r2SCAN gives Th₅Sc₃ (No. 123) a 6d-projected electron count per Th site in the occupied bands of 3.1, a normalized first moment of the occupied Th 6d projected density of states about EF of -1.48 eV, a 5f-projected electron count per Th site in the occupied bands of 0.4, a normalized first moment of the occupied Th 5f projected density of states about EF of -0.75 eV, a 3d-projected electron count per Sc site in the occupied bands of 1.6 and a normalized first moment of the occupied Sc 3d projected density of states about EF of -0.95 eV.
LDA (VWN) gives Sr₂AuAs (No. 166) a calculated band gap of 0.23 eV.
r2SCAN predicts that AgMg(SO₄)₂ (No. 2) has an elastic stiffness C45 of -6.8 GPa, an elastic stiffness C46 of 1.6 GPa and an elastic stiffness C56 of -0.1 GPa.
r2SCAN gives Ca₂Ag₃Ga₂ (No. 12) (remark: metallic, and in good metals electrons carry most of the heat) a Pugh's ductility index (B/G) of 2.37, a longitudinal speed of sound of 3.88 km/s, a shear sound velocity of 2.02 km/s, an average sound velocity of 2.26 km/s, a Debye temp. of 242 K and a minimum lattice thermal conductivity κ_min of 0.57 W/mK.
HSE06 gives C32H34N4O10 (P-1) a calculated band gap of 1.78 eV.
r²SCAN+U predicts that FeOF (Pnma) (at 300 K) has a median vg (heat carriers, lowest-κ direction) of 2.3 km/s and a median lifetime of heat-carrying phonons along the direction of lowest thermal conductivity of 5.8 ps.
PBEsol predicts that ZnMoN₂ (No. 194) has a lowest zone-center optical phonon frequency (negative if imaginary) of 67.28 cm-1, a direction-averaged optical dielectric constant of 14.22 and a directionally averaged long-wavelength refractive index of 3.772.
PBEsol predicts that CdAlPSe (No. 160) has a lowest zone-center optical phonon frequency (negative if imaginary) of 60.02 cm-1.
r2SCAN predicts that ZrCr₂/gallium nitride (0001) has an interfacial energy σ of -0.57 J/m2.
r2SCAN gives CoNiV₄Se₈ (No. 2) (at a pressure of 5 GPa) an atomic volume of 16.2 Å³/atom.
PBEsol+U+SOC gives La₃PbB (No. 221) a N(E) within ~0.2 eV of EF of 0.457 states/eV per atom.
r²SCAN+SOC predicts that Al substituting for Zn in Ba₄AgZn (No. 123) (on 1 of 4 sublattice sites) (remark: doubtful: it includes the strain energy of another functional's geometry) has a substitution energy E_sub of 0.06 eV.
r2SCAN gives Zr₂Se₃ (No. 167) an incompressibility of 79 GPa.
PBEsol predicts that Cs₃AuO (No. 221) has a vL (polycrystal) of 2.136 km/s, a vt (polycrystal) of 1.114 km/s and a Debye temperature from elastic constants of 110.7 K.
MEAM (force field) predicts that the (101) facet of VNi₈ (No. 139) (t_film = 9.4 Å) has a surface energy of 2.15 J/m2.
r2SCAN gives Ag2SO4 (I-42m) (remark: signs depend on the cell's orientation) a piezoelectric modulus d14 of 20.9 pC/N and a piezoelectric modulus d36 of -10.6 pC/N.
r2SCAN gives Sr(N₃)₂ (No. 70) a lattice thermal conductivity along the most conductive direction at 300 K (BTE, r2SCAN) of 1.76 W/mK.
Boltzmann equation in r²SCAN+rVV10 predicts that Mo₂TcSe₄ (No. 2) (remark: without scattering by electrons; metallic, and in good metals electrons carry most of the heat; the lattice part leaves out scattering by electrons, so may be too high) has a max-to-min anisotropy ratio of the phonon thermal conductivity at 300 K from r²SCAN BTE calculations of 1.21, a smallest eigenvalue of the κL tensor at 300 K (r2SCAN-BTE) of 6.37 W/mK and a r²SCAN+rVV10 κl,avg at T = 300 K of 7.01 W/mK.
r2SCAN gives neutral interstitial Ge in CaCoNiGe₂ (No. 119) (25-site supercell, all Δμ = 0 relative to the elemental phases) a formation enthalpy of 3.19 eV.
r2SCAN predicts that Y₄GeO₈ (No. 62) has a 2p-projected electron count per O site in the occupied bands of 5.0 and an occupied O 2p band center relative to the valence band maximum of -2.12 eV.
HSE06 predicts that MnGe₃S₂Te₂ (No. 166) has a largest single-site spin moment (m_max) of 4.532 Bohr magnetons.
PBEsol gives Mg2SnSiN4 (I-4) (remark: without LO-TO splitting) a highest phonon wavenumber at q = 0 (without LO–TO splitting) of 768 cm-1.
PBEsol predicts that BaSrInRh₃O₈ (No. 160) has an incompressibility of 123 GPa.
r2SCAN gives Cd₂Zn₃S₃Se₂ (No. 160) a formation energy from the elements of -0.82 eV/atom.